formula	symmetry	case	measured	method	remark	result
Tl4RhRu3O14	Pmma, orthorhombic	-	-	DFT (r2SCAN)	-	ΔE for O2 release 2.04 eV per molecule; first-stage gravimetric O2 release capacity 1.2 %
Cu2MgSiSeS3	Cm	holes	-	r²SCAN + spin-orbit coupling	-	maximum power factor divided by relaxation time at 300 K 22 ×10¹⁰ W/(m K² s); maximum power factor divided by relaxation time at 600 K 50 ×10¹⁰ W/(m K² s); maximum power factor divided by relaxation time at 900 K 65 ×10¹⁰ W/(m K² s)
zinc-blende GaP	F-43m, cubic	Au_i migration, -1 charge state	-	DFT (r2SCAN)	-	barrier to long-range migration in three dimensions 1.08 eV
Ca4AlSn3	Pmm2, orthorhombic	-	-	DFT (r2SCAN)	-	Fermi-level DOS including spin-orbit effects 0.25 per eV per atom
cerussite (PbCO3)	Pnma	-	-	DFT (r2SCAN)	-	vibrational Helmholtz free energy at 50 K 90 meV atom⁻¹; vibrational Helmholtz free energy at 100 K 86 meV atom⁻¹; vibrational Helmholtz free energy at 200 K 71 meV atom⁻¹; vibrational Helmholtz free energy at 298 K 48 meV atom⁻¹; vibrational Helmholtz free energy at 600 K -53 meV atom⁻¹; vibrational Helmholtz free energy at 1000 K -237 meV atom⁻¹
BaCuSn2	Cmcm, orthorhombic	-	-	DFT (r2SCAN)	-	Fermi-level DOS including spin-orbit effects 0.44 per eV per atom
Nb4CrN5	I4/m, tetragonal	-	-	OFR2	-	magnetic moment 0.3 μB/atom
TaNb4W3	Pmna	-	-	DFT (r2SCAN)	-	Ta-site V_zz 11.5 ×10²¹ V/m²; Ta quadrupolar asymmetry parameter η_Q 0.81; modulus of the tantalum nuclear quadrupole coupling e²Qq/h 880 MHz; highest pure quadrupole resonance frequency of tantalum 175 MHz
Mg5Si3	P4/ncc, tetragonal	-	-	DFT (r2SCAN)	-	unscreened Drude ħω_p 3.12 eV; smallest eigenvalue of the unscreened plasma frequency tensor 2.14 eV; first (lowest) plasmon energy 14.21 eV; absorptance averaged over the solar spectrum in the opaque limit 44 %; T_vis of a 10 nm film 15 %; hyperbolic window width 0.00 eV
GdCo2Ge2	I4/mmm, tetragonal	-	-	r²SCAN+DMFT at 600 K with a fixed double counting, paramagnetic, with an assumed rate for phonons	with mostly assumed scattering	DMFT-calculated specific electrical resistance at 600 K 45 μΩ cm; DMFT Seebeck coefficient at 600 K 31.4 μV/K
MnAu3	I4/mmm, tetragonal	-	-	DFT (PBEsol)	without LO-TO splitting	highest phonon wavenumber at q = 0 (without LO–TO splitting) 171 cm⁻¹
YAu6Si2	P4/mmm, tetragonal	-	-	DFT (r2SCAN)	-	Y-site V_zz -2.02 ×10²¹ V/m²; Y quadrupolar asymmetry parameter η_Q 0.00; Si quadrupolar asymmetry parameter η_Q 0.00
ScRh3/zinc oxide (0001) metal-semiconductor junction	-	-	-	DFT (r2SCAN)	-	interface energy E_int -1.24 J m-2
inverse spinel Zn2SnO4	Imma, orthorhombic	-	-	hybrid DFT (HSE06)	-	calculated E_g (direct) 2.82 eV; calculated band gap with SOC 2.82 eV; calculated minimum direct band gap with spin-orbit coupling 2.82 eV
NiBi	Cmcm, orthorhombic	neutral bismuth-site vacancy, Bi-rich chemical potentials	-	DFT (r2SCAN)	-	unrelaxed E_form 1.73 eV
Mn5S8	F-43m, cubic	-	-	DFT (r2SCAN)	-	magnetic moment 0.7 μB/atom
Na2CaWF8	Pmmm, orthorhombic	-	-	r²SCAN+U	-	conduction-band density-of-states effective mass 3.8 m0; N_C (300 K) 1.9e+20 cm⁻³; splitting between the lowest CB and the next like-spin CB 1.42 eV; spin splitting between the conduction band edges 0.73 eV; hole effective mass 6.8 m0; DOS effective mass m*_DOS (holes) 4.6 m0
EuPtGe3	I4mm, tetragonal	-	-	DFT (r2SCAN)	-	Eu-site V_zz 1.83 ×10²¹ V/m²; Eu quadrupolar asymmetry parameter η_Q 0.00; modulus of the europium nuclear quadrupole coupling e²Qq/h 40.1 MHz; highest pure quadrupole resonance frequency of europium 12.0 MHz
Sr(H2SO4)(HSO4)2	P-1	-	-	r²SCAN+rVV10	-	b-axis hole mass m_h,b 23 m0
Mg2Ni3Al2	I4/mmm, tetragonal	(001)-oriented surface, spin-unpolarized	-	DFT (r2SCAN)	-	surface energy per unit area 0.8 J m-2
Na4Sr3As4	Immm, orthorhombic	-	-	r²SCAN+rVV10	-	energy above the convex hull 61 meV atom⁻¹; cohesion energy 2.97 eV atom⁻¹; ρ_calc 3.88 g/cc
ZrCuSi	P4/nmm	-	-	DFT (r2SCAN)	metallic, and in good metals electrons carry most of the heat	bulk/shear modulus ratio 1.58; longitudinal sound velocity 6.61 km/s; transverse sound velocity 3.87 km/s; average elastic wave velocity v_m 4.30 km/s; characteristic Debye temperature Θ 512 K; glass limit of κ_lat 1.3 W m⁻¹ K⁻¹
Ni2Pd	Immm	(015) surface	-	DFT (r2SCAN)	-	electron work function 4.5 eV
Sc3RhPd2	P4/mmm, tetragonal	-	-	DFT (r2SCAN)	-	Re(ε) at 633 nm -4.2; imaginary relative permittivity (2nk) at 633 nm 8.0
LaCo3Zn2	P6/mmm, hexagonal	-	-	DFT (r2SCAN)	-	ρλ along the worst axis 19.3 ×10⁻¹⁶ Ω m²; transport spin polarisation 38 %
NdCo2B2	P2_1/c, monoclinic	-	-	DFT (r2SCAN)	-	Nd 5d orbital occupancy per atom 2.1; mean energy of the filled neodymium 5d states measured from the Fermi level -2.93 eV; Co 3d orbital occupancy per atom 7.8; mean energy of the filled cobalt 3d states measured from the Fermi level -1.92 eV; B 2p orbital occupancy per atom 2.6; mean energy of the filled boron 2p states measured from the Fermi level -3.36 eV
sillenite Bi12SiO20	-	-	band gap 3.25 eV (298 K)	r²SCANh	-	calculated E_g 3.6 eV
AuZr4S8	F-43m, cubic	-	-	DFT (r2SCAN)	-	ε_2^inter(0.5 eV) 1.8; ε_2^inter(0.75 eV) 0.52; ε_2^inter(1 eV) 1.1; ε_2^inter(1.25 eV) 1.9; ε_2^inter(1.5 eV) 1.6; ε_2^inter(2 eV) 4.0
Tl2InPuCl6	P2_1/c, monoclinic	-	-	r²SCAN+U	-	magnetic moment on the plutonium atom 4.72 Bohr magnetons
Mg6Se5S	C2/m, monoclinic	substitutional lithium on the magnesium site, 8j site at (0.24, 0.34, 0.75)	-	hybrid DFT (HSE06)	further charges may be stable	(0/1-) level relative to the valence band maximum 0.03 eV; (0/1-) level's depth below the conduction band minimum 2.75 eV
CdGaAlSe4	I-4	-	-	hybrid DFT (HSE06)	-	mean atomic volume 26 Å^3/atom
La4Ge3	I-43d, cubic	(110)-oriented surface, terminated by a half-occupied layer of Ge over LaGe	-	DFT (r2SCAN)	-	electron work function 3.2 eV